Hg3SeS2 in Cc, no. 9, positive charge carriers (holes)
functional: r²SCAN+SOC
remark: The undoped crystal's own electrons and holes change the coefficient by 10 μV/K or more up to 10¹⁹ per cm³ at 300 K, up to 10²⁰ at 600 K and up to 10²⁰ at 900 K, and the second set's often at heavier doping and lower temperature too. Those values, of which some even have their sign reversed, hang on the overlap, and on giving electrons and holes the same relaxation time. r2SCAN can close a real gap
Seebeck coefficient at room temperature and a carrier concentration of 1e+18 cm⁻³: -31 μV/K
Seebeck coefficient at room temperature and a carrier concentration of 1e+19 cm⁻³: 102 μV/K
Seebeck coefficient at room temperature and a carrier concentration of 1e+20 cm⁻³: 172 μV/K
Seebeck coefficient at room temperature and a carrier concentration of 1e+21 cm⁻³: 52 μV/K

orthorhombic AgInS2, vacant sulfur site (Va_{S}), Wyck. 4a, frac. coords. 0.09 0.13 0.38, most defect-favoring growth limit
functional: r²SCAN with HSE06 band edges
energy of formation for net charge +2 with the electron chemical potential at the VBM: 0.28 eV
energy of formation for net charge +1 with the electron chemical potential at the VBM: 1.74 eV
energy of formation for net charge 0 with the electron chemical potential at the VBM: 1.35 eV
energy of formation for net charge -1 with the electron chemical potential at the VBM: 3.23 eV
energy of formation for net charge -2 with the electron chemical potential at the VBM: 5.33 eV

La4Te3S in R-3m, no. 166
functional: r²SCAN+rVV10
DOS at the Fermi level (SOC included): 0.55 per eV per atom

barium phosphide (Ba5P) in P4/mmm, no. 123
functional: r²SCAN
⟨q_Bader⟩(Ba): 0.37 e
⟨q_Bader⟩(P): -1.86 e